Computed values

At the r²SCAN level, Al7Mo (P2/m) shows a phonon-limited resistivity at 300 K of 24.5 μΩ cm.

According to r²SCAN, Co3Fe2 (I4/mmm) has a wavelength (dip in reflectance) of 520 nm and a reflectance (dip in reflectance) of 48 %.

According to r²SCAN, SrNb8O14 (Pbam) has an energy above hull of 0.0 meV/atom, a cohesive energy of 6.81 eV/atom and a density of 6.19 g/cm³.

At the r²SCAN level, Ba3Au4Zn2In2 (P-3m1) shows an electrons per atom (filled shells, Ba 5p) of 6.0, a band centre from the Fermi level (filled shells, Ba 5p) of -13.98 eV, an electrons per atom (filled shells, Au 5d) of 9.8, a band centre from the Fermi level (filled shells, Au 5d) of -4.73 eV, an electrons per atom (filled shells, Zn 3d) of 10 and a band centre from the Fermi level (filled shells, Zn 3d) of -7.57 eV.

At the r²SCAN level, Re2Sc (Fd-3m) shows a shear modulus of 74 GPa and a Young's modulus of 201 GPa.

According to HSE06, BaCuInZn (R3m) has a density of states within about 0.2 eV of the Fermi level of 0.619 states/eV per atom and a mean Fermi velocity of 4.704 10⁵ m/s.

At the r²SCAN level, Co2IrO6 (P42/mnm) shows a Neel temperature of 53 K, a mean field temperature of 78 K, a Curie Weiss temperature of -27 K, a magnon bandwidth of 205 meV and a fastest magnon speed of 26 km/s.

According to r²SCAN, CrLaOS2 (Pnma) has an isochoric specific heat at 298 K of 0.400 J/(g K).

According to r²SCAN, AlTa6W (Pm-3) has a field gradient Vzz (Ta) of -26.0 ×10²¹ V/m², a field gradient's asymmetry (Ta) of 0.78, a quadrupole coupling size (Ta) of 1993 MHz, a highest NQR line (Ta) of 400 MHz, a field gradient Vzz (W) of 0.00 ×10²¹ V/m² and a field gradient Vzz (Al) of 0.00 ×10²¹ V/m².

At the r2SCAN+U level, Ni2Fe3Ti(PO4)6 (R3) shows a net magnetic moment of 0.51 μB/atom.

According to r2SCAN+rVV10, C9H7ClO2 (P21/c) has a formation energy of 0.02 eV/atom.

At the r²SCAN level, Ag2Pd3S (P4132) shows a mean Bader charge (Pd) of 0.05 e, a mean Bader charge (Ag) of 0.13 e and a mean Bader charge (S) of -0.43 e.

According to HSEsol, BeCdHP (P3m1) has a volume of 13.0 Å³/atom.

At the PBEsol level, Ga3O6Sc (P-6m2) shows an elastic constant C13 of 93.43 GPa, an elastic constant C33 of 299.3 GPa, an elastic constant C44 of 75.46 GPa, a Poisson's ratio (Hill average) of 0.369, a longitudinal speed of sound in a polycrystal of 6.920 km/s and a transverse speed of sound in a polycrystal of 3.148 km/s.

According to r²SCAN, InS3Sc (I41/amd) has a bulk modulus of 58 GPa.

According to r²SCAN, CsF6HRh (P-1) has an effective density of valence states at 300 K of 6.6e+20 per cm³, a distance to the next valence band of its spin of 0.03 eV and a distance to the valence top of the other spin of 0.26 eV.

At the r2SCAN+U level, GeLiO5U (C2/c) shows an electrons per atom (filled shells, Ge 4p) of 0.9, a band centre from the valence band top (filled shells, Ge 4p) of -4.74 eV, an electrons per atom (filled shells, O 2p) of 4.8 and a band centre from the valence band top (filled shells, O 2p) of -2.97 eV.

According to r²SCAN, CoHfPtRh (Pmmm) has an interband ε2 (3 eV) of 25 and an interband ε2 (5 eV) of 10.

According to HSE06, BiCdClO2 (P21/m) (using the r2SCAN-rVV10 relaxed structure) has a computed band gap of 4.17 eV.

According to r2SCAN with HSE06 band edges, the Li_Be defect in Be2GeP4Sn (I-4) (crystallographic site 2c, frac. coords. [0, 0.5, 0.25]) has a transition level above valence band (0/-1) of 0.04 eV and a transition level below conduction band (0/-1) of 1.59 eV.

At the r²SCAN level, the (101) surface of SrMgAsF (P4/nmm) (ending in Sr over MgF, from the bulk band edges) shows a surface ionization energy of 3.20 eV.

At the r2SCAN+rVV10 level, AsGa4Sb3 (P-43m) shows a highest mode slope of 5.4 cm-1/GPa, a highest mode Gruneisen parameter of 1.34, a least Gruneisen parameter of modes from 50 cm-1 of -1.6 and a bulk modulus of 59 GPa.

According to r²SCAN, C2Hf4InP (P-6m2) has an elastic constant (C11) of 303 GPa, an elastic constant (C12) of 78.0 GPa, an elastic constant (C13) of 88.6 GPa, an elastic constant (C33) of 296 GPa and an elastic constant (C44) of 109 GPa.

At the HSE06+SOC level, p-type conduction in AgGa4InTe8 (C2) shows a Seebeck coefficient at 600 K (doping 1e+18 per cm³) of 552 μV/K, a Seebeck coefficient at 600 K (doping 1e+19 per cm³) of 361 μV/K, a Seebeck coefficient at 600 K (doping 1e+20 per cm³) of 196 μV/K and a Seebeck coefficient at 600 K (doping 1e+21 per cm³) of 62 μV/K.